First-principles data

Within Boltzmann equation in r2SCAN+rVV10, chalcopyrite BeSnAs2 is found to have a wave-like tunneling fraction of the lattice thermal conductivity at 300 K from the Boltzmann transport equation with r2SCAN of 0.46 %, a ratio of maximum to minimum directional lattice thermal conductivity at 300 K from the Boltzmann transport equation with the r2SCAN functional of 1.14, a lowest directional κ_L at 300 K (r2SCAN, phonon BTE) of 23.02 W/(m K), a mean fractional phonon linewidth at T = 300 K from r²SCAN Boltzmann transport calculations of 0.28 % and a r²SCAN+rVV10 κ_l,avg at T = 300 K of 25.2 W/(m K).
Sr3Sc(BO3)3 (space group R-3) was studied in Boltzmann equation in r2SCAN, where its wave-like tunneling fraction of the lattice thermal conductivity at 300 K from the Boltzmann transport equation with r2SCAN equals 22.70 %, its ratio of maximum to minimum directional lattice thermal conductivity at 300 K from the Boltzmann transport equation with the r2SCAN functional equals 1.31, its lowest directional κ_L at 300 K (r2SCAN, phonon BTE) equals 1.78 W/(m K), its mean fractional phonon linewidth at T = 300 K from r²SCAN Boltzmann transport calculations equals 2.58 % and its average κ_L (r2SCAN, 300 K) equals 1.97 W/(m K).
Within Boltzmann equation in r2SCAN, zinc aluminum telluride (space group I-4) is found to have a wave-like tunneling fraction of the lattice thermal conductivity at 300 K from the Boltzmann transport equation with r2SCAN of 0.59 %, a ratio of maximum to minimum directional lattice thermal conductivity at 300 K from the Boltzmann transport equation with the r2SCAN functional of 1.10, a lowest directional κ_L at 300 K (r2SCAN, phonon BTE) of 6.01 W/(m K), a mean fractional phonon linewidth at T = 300 K from r²SCAN Boltzmann transport calculations of 0.73 % and an average κ_L (r2SCAN, 300 K) of 6.2 W/(m K).
Within Boltzmann equation in r2SCAN, MgCdTe2 (space group P-4m2) is found to have a wave-like tunneling fraction of the lattice thermal conductivity at 300 K from the Boltzmann transport equation with r2SCAN of 0.70 %, a ratio of maximum to minimum directional lattice thermal conductivity at 300 K from the Boltzmann transport equation with the r2SCAN functional of 1.17, a smallest principal value of the lattice thermal conductivity tensor at 300 K calculated with the r²SCAN functional of 5.36 W/(m K), a mean fractional phonon linewidth at T = 300 K from r²SCAN Boltzmann transport calculations of 1.17 % and an average lattice thermal conductivity at 300 K from the Boltzmann transport equation with r2SCAN of 5.96 W/(m K).
Within Boltzmann equation in r2SCAN+rVV10, cadmium polonide (space group F-43m) is found to have a wave-like tunneling fraction of the lattice thermal conductivity at 300 K from the Boltzmann transport equation with r2SCAN of 2.00 % and a mean fractional phonon linewidth at T = 300 K from r²SCAN Boltzmann transport calculations of 3.10 %.
RbLiSe (space group P4/nmm) was studied in Boltzmann equation in r2SCAN+rVV10, where its wave-like tunneling fraction of the lattice thermal conductivity at 300 K from the Boltzmann transport equation with r2SCAN equals 3.59 %, its ratio of maximum to minimum directional lattice thermal conductivity at 300 K from the Boltzmann transport equation with the r2SCAN functional equals 1.92, its lowest directional κ_L at 300 K (r2SCAN, phonon BTE) equals 1.44 W/(m K), its mean fractional phonon linewidth at T = 300 K from r²SCAN Boltzmann transport calculations equals 2.64 % and its r²SCAN+rVV10 κ_l,avg at T = 300 K equals 2.3 W/(m K).